First-principles data

trigonal Nb2SrCaBa2O9 (P-3m1) by PBEsol -> maximum phonon frequency at Γ (simulation cell) 823.7 cm-1
MgBe3O4 (P63mc) by PBEsol -> maximum phonon frequency at Γ (simulation cell) 833.2 cm-1, enthalpy of mixing ΔH_mix from the P63mc end members BeO and MgO 73.12 meV/atom, hole conductivity effective mass (directional harmonic mean) 1.181 m0
tetragonal RuIr5Mn2V4 (I4/mmm) by PET-OMat-S (machine-learned potential) -> maximum phonon frequency at Γ (simulation cell) 244.5 cm-1
triclinic Ga2Al2SrS7 (P-1) by PBEsol -> maximum phonon frequency at Γ (simulation cell) 501.1 cm-1, enthalpy of mixing ΔH_mix from the C2/c end members SrGa4S7 and SrAl4S7 2.090 meV/atom
monoclinic Co3Ag3SeS5 (Cm) by MACE-MPA-0+D3(BJ) (machine-learned potential) -> maximum phonon frequency at Γ (simulation cell) 312.3 cm-1
tetragonal HfTl2MgTe4 (P4/nbm) by PET-OMAD-S (machine-learned potential) -> maximum phonon frequency at Γ (simulation cell) 269.6 cm-1, energy per atom referenced to the I-42m atomic arrangement 2.989 meV/atom
triclinic AgCuGeS2Te (P1) by MACE-MPA-0 (machine-learned potential) -> maximum phonon frequency at Γ (simulation cell) 316.9 cm-1, enthalpy of mixing ΔH_mix from the Imm2 end members Ag2GeS2Te and Cu2GeS2Te -1.324 meV/atom
monoclinic Sr2Ba2AsSe2I (P2/m) by HSE06 -> maximum phonon frequency at Γ (simulation cell) 147.2 cm-1, enthalpy of mixing ΔH_mix from the P2/m end members Ba4AsSe2I and Sr4AsSe2I 19.77 meV/atom
orthorhombic Pb2SrBaSb2O (Imm2) by PBEsol -> maximum phonon frequency at Γ (simulation cell) 301.9 cm-1
monoclinic ZnMgSSe (Cc) by PBEsol -> maximum phonon frequency at Γ (simulation cell) 341.9 cm-1, enthalpy of mixing ΔH_mix from the I-42d end members Mg2SSe and Zn2SSe 10.39 meV/atom
monoclinic Sn6Se2TeS3 (C2) by PET-MAD-S 1.6 (machine-learned potential) (remark: doubtful: the cells may differ in a second way, such as a distortion that only some of them made, so their differences needn't come from the stated change) -> maximum phonon frequency at Γ (simulation cell) 203.7 cm-1
GeO2 (Pa-3) by rigid-ion Morse (force field) -> maximum phonon frequency at Γ (simulation cell) 915.5 cm-1
Zn2Si (Fm-3m) by r2SCAN -> maximum phonon frequency at Γ (simulation cell) 239.6 cm-1, Poisson's ratio (Hill) 0.332, longitudinal acoustic velocity (polycrystalline average) 4.837 km s⁻¹, polycrystalline shear wave velocity 2.424 km s⁻¹, elastic-constant Debye temperature TD 317.6 K
tetragonal beryllium sulfide (P4/nmm) by r2SCAN+D3(BJ) -> maximum phonon frequency at Γ (simulation cell) 698.9 cm-1
trigonal Ga8As7N (P3m1) by PBEsol -> maximum phonon frequency at Γ (simulation cell) 504.8 cm-1, enthalpy of mixing ΔH_mix from the P63mc end members GaN and GaAs 89.45 meV/atom
monoclinic Nb3TaN4O4 (Cm) by r2SCAN -> maximum phonon frequency at Γ (simulation cell) 935.9 cm-1, enthalpy of mixing ΔH_mix from the C2/m end members TaNO and NbNO 5.000 meV/atom
orthorhombic CaSrRbCsAs2 (Pmm2) by PBEsol -> maximum phonon frequency at Γ (simulation cell) 202.3 cm-1, enthalpy of mixing ΔH_mix from the P-4m2 end members Rb2SrCaAs2 and Cs2SrCaAs2 2.373 meV/atom